Computed values

Task: estimate the DFT-r2SCAN result for the X2 phase yttrium orthosilicate(10-1) surface (terminated by O over O and Y, from the bulk band edges).
Answer: surface ionisation energy 7.34 eV

Task: estimate the r²SCAN+rVV10 result for C22H20Br2N4O6S2 [P-1, no. 2].
Answer: electron DOS mass m_de 9.1 mₑ, conduction-band effective DOS at 300 K 6.9e+20 cm⁻³, energy separation to the next conduction band 0.69 eV, effective hole mass 6.3 mₑ, m_dh* 11 mₑ and N_v at 300 K 8.6e+20 cm⁻³

Q: What does DFT-r2SCAN give for the LaMoAsO(101) surface [P4/nmm, no. 129] (terminated by La over MoO)?
A: The surface energy σ is 1.35 J/m2.

Q: What does DFT-HSE06 give for the (11-1) surface of LuCu2O4 [C2/c] (ending in O over O and 3 Cu, from the bulk band edges)?
A: The conduction band minimum below the vacuum level is 6.56 eV.

Task: estimate the DFT-PBEsol result for wurtzite InP [P63mc] (+3% shear strain between [11-20] and [0001]).
Answer: lowest q = 0 optical phonon frequency ν_opt (minus sign if imaginary) 50.12 cm^-1

Task: estimate the DFT-r2SCAN result for the MgBe2Te3(310) surface [Cmc2_1, no. 36].
Answer: surface energy σ 0.35 J/m2

Task: estimate the DFT-HSE06 result for Al-site Ge (GeAl) in a-O-La-Al (20 at.% La and 20 at.% Al, balance O) (mean over sites) (remark: this method failed its lab check; a learned potential made the glass).
Answer: Hubbard correlation energy U_eff of the center with charge 0 -1.65 eV

Q: What does DFT-r2SCAN give for La2MgIr2Al [Ibam]?
A: The average atomic basin volume of lanthanum from Bader analysis is 23.1 Å3, the average atomic basin volume of magnesium from Bader analysis is 6.0 Å3, the average atomic basin volume of iridium from Bader analysis is 35.8 Å3 and the average atomic basin volume of aluminum from Bader analysis is 8.4 Å3.

Task: estimate the DFT-r2SCAN result for Li2Ba3Fe4As6 [Fmmm].
Answer: bulk modulus B 49 GPa

Q: What does r²SCAN+U give for NiVO(AsO4) [C2/c]?
A: The V/N is 11.7 Å³/atom.

Q: What does DFT-r2SCAN give for Sr2Pt2In3Sn [Cm]?
A: The occupation n_5d per Pt atom is 9.1, the occupied Pt 5d band centre relative to E_F is -3.31 eV, the occupation n_5s per In atom is 1.3, the occupied In 5s band centre relative to E_F is -5.59 eV, the occupation n_5p per In atom is 2.3 and the occupied In 5p band centre relative to E_F is -2.75 eV.

Task: estimate the r²SCAN+rVV10 result for NaBr(100) [Fm-3m]/Sm2O2S(01-11) [P-3m1].
Answer: work of interfacial separation 0.33 J/m2, smallest cross-interface atomic separation 2.34 Å and interfacial dipole -0.14 eV

Task: estimate the DFT-r2SCAN result for Sr2Pt3AgIn4 [P-4m2, no. 115].
Answer: CIELAB lightness L* 84, redness (a*) -5, color parameter b* 9 and C*_ab 10

Task: estimate the SG4 result for C4H6As10 [P2_1/c, no. 14] (at 0.5 GPa).
Answer: calculated minimum direct band gap 0.202 eV

Q: What does r²SCAN+rVV10 give for I4/m Zr5Te4(110) on Pnma Sr2Si(001) (remark: this method failed a lab check: work of separation)?
A: The work of interfacial separation is 0.87 J/m2.

Q: What does r²SCAN+rVV10 give for BaTl3 [P6_3/mmc, no. 194]?
A: The crystal density is 9.59 g/cm³, the energy relative to competing phases is 5 meV/atom, the cohesive energy of the solid is 2.70 eV per atom and the density of states at the Fermi level is 0.48 per eV per atom.